DFT results

Within r2SCAN+rVV10, CsNaGe2Cl6 in C2/c, No. 15 is found to have a cesium 5p occupation number per atom of 6.0, a Cs 5p-band center vs. VBM (occupied states) of -6.93 eV, a germanium 4s occupation number per atom of 1.8, a Ge 4s-band center vs. VBM (occupied states) of -5.40 eV, a germanium 4p occupation number per atom of 1.8 and a chlorine 3p occupation number per atom of 5.5.